With PBE, we obtain for Ba2SiS4 (barium thiosilicate) in P2_1/m a unit cell volume (Z = 2) of 389.8 Å³.

Calculations on Ni2ZrO4 in P2/c with r2SCAN+U yield a unit-cell volume of 748.3 Å³, a number of atoms in the cell of 70 and a volume per atom of 10.69 Å³.

Calculations on Na2Li4MnCl8 in I4/mmm with PBE yield a cell volume V (30 atoms) of 622.0 Å³.

With r2SCAN+rVV10, we obtain for YZrBi in I4/mmm a unit-cell volume of 315.2 Å³ and a number of formula units Z of 4.

Calculations on K5AuSb2 in R-3m with r2SCAN+rVV10 yield a unit cell volume (hexagonal axes, Z = 3) of 859.4 Å³.

With PET-OMat-S+D3(BJ) (machine-learned potential), we obtain for In2Se2BrI in Cm a unit-cell volume of 388.1 Å³, a number of atoms in the cell of 12 and a volume per atom of 32.34 Å³.

With vdW-DF2, we obtain for melilite-type dicalcium magnesium disilicate a unit-cell volume (24 atoms) of 321.1 Å³ and a volume per atom of 13.38 Å³.

Calculations on MnFe5Pt2Ni8 in P1 with PBEsol yield a volume of the unit cell (Z = 1) of 182.9 Å³.

With PET-MAD-S 1.6 (machine-learned potential), we obtain for BAlN2 in P-4m2 a unit cell volume (4 atoms) of 32.14 Å³.

Calculations on Cs2LiInI6 in P4/mmm with PET-MAD-S 1.6 (machine-learned potential) yield a cell volume V of 426.8 Å³, a number of formula units Z of 1 and a volume per atom of 42.68 Å³.

Calculations on Pb6S5Te in C2/m with r2SCAN+rVV10 yield a cell volume (24 atoms) of 660.5 Å³.

With optPBE-vdW, we obtain for KRb2P in Fm-3m a unit cell volume of 567.1 Å³ and a number of atoms in the cell of 16.